DFT results

When ThCoNiGa2 [No. 129] is calculated with LDA, the magnetic moment per formula unit is 0.00 μB.
We ran r²SCAN on Ti2Ta2Ru5Ni [No. 99] (remark: another spin order may be lower) and found that its magnetic moment is 1.09 μB per formula unit.
When SrSiN2 [P21/c] is calculated with HSE06, the magnetic moment is 0.00 μB per formula unit.
We ran TASK on CsRb3Gd4Se8 [No. 166] (remark: another spin order may be lower) and found that its net magnetic moment is 28.0 μB/formula unit.
When Pr3MgIn2 [No. 164] is calculated with r²SCAN (remark: 4f moments left out), the net moment per formula unit is 0.00 μB.
We ran TM on MnFe2Sn3 [No. 65] (remark: doubtful) and found that its net moment per formula unit is 0.55 μB.
When BaGa2GeS6 [No. 1] is calculated with r2SCAN+rVV10, the net magnetic moment is 0.00 μB/formula unit.
When Mn3FePt4 [P4/mmm] is calculated with HSE06 (remark: not the ground state; doubtful: the cell isn't fully relaxed), the total magnetic moment is 18.07 μB per formula unit.
When KCo2Sb2 [No. 139] is calculated with r2SCAN+rVV10, the total spin moment is 0.00 μB per formula unit.
We ran r²SCAN on TaWCN [No. 25] and found that its net magnetic moment is 0.00 μB/formula unit.
We ran LDA on TiMo4N3 [No. 139] and found that its net moment per formula unit is 0.00 μB.
We ran r2SCAN+U on TlFeCrO5 [No. 46] and found that its magnetic moment is 0.00 μB/formula unit.
We ran PBEsol on Heusler NbCo2Al and found that its total spin moment is 1.99 μB/formula unit.
We ran PBE+D3(BJ) on Hf2ZrTiCl12 [No. 162] (remark: doubtful: the k-mesh, or the interpolation on it, may be too coarse; another spin order may be lower) and found that its magnetic moment per formula unit is 0.67 μB.
When In4As2S3 [P3m1] is calculated with r2SCAN+rVV10, the net magnetic moment is 0.00 μB/formula unit.
We ran r2SCAN+rVV10 on MnGaAlS4 [No. 156] and found that its net magnetisation is 0.00 μB per formula unit.